Computed values

When GaInTe₃ in Cmc2₁, orthorhombic is calculated with HSE06+D3(BJ), the unit cell volume (20 atoms) is 605.0 Å³.
We ran r2SCAN on Fe₄CuV₅ in P4/mmm, tetragonal (remark: doubtful: it relaxed to a cell whose proportions differ from the given one's by over 8%) and found that its unit cell volume (10 atoms) is 129.1 Å³ and its volume per atom is 12.91 Å³.
We ran r2SCAN on Ta₂FeN₃ in P6₃/mmc, hexagonal and found that its unit cell volume is 123.5 Å³ and its number of formula units Z is 2.
We ran PBE on ZnHg₂S₃ in I4̄m2, tetragonal and found that its unit cell volume is 296.1 Å³, its number of atoms in the cell is 12 and its volume per atom is 24.67 Å³.
We ran HSE06+D3 on GaCdSbS in Pca2₁, orthorhombic and found that its unit cell volume (16 atoms) is 413.6 Å³.
When Th₃CeO₈ in Cmmm, orthorhombic is calculated with r2SCAN, the unit cell volume is 344.4 Å³ and the number of atoms in the cell is 24.
We ran r2SCAN on MoZr₄N₄ in I4/m, tetragonal and found that its unit cell volume (18 atoms) is 229.5 Å³ and its volume per atom is 12.75 Å³.
We ran AM05 on Sb₂OSeS in P1, triclinic (remark: doubtful: the cells may differ in a second way, such as a distortion that only some of them made, so their differences needn't come from the stated change) and found that its unit cell volume is 240.9 Å³ and its number of formula units Z is 2.
We ran PET-OMat-S (machine-learned potential) on GaSnNi₄Ti₂ in P4/mmm, tetragonal and found that its unit cell volume is 110.1 Å³ and its number of atoms in the cell is 8.
When Sc2Pt4Ga3 in C2/m is calculated with r2SCAN, the unit cell volume is 304.9 Å³ and the number of atoms in the cell is 18.
We ran SevenNet-0 (machine-learned potential) on Rh₂CrTe₄ in C2/m, monoclinic and found that its unit cell volume (14 atoms) is 330.6 Å³.
When 3R-MoSe₂ is calculated with rev-vdW-DF2, the unit cell volume (hexagonal axes, Z = 3) is 184.2 Å³.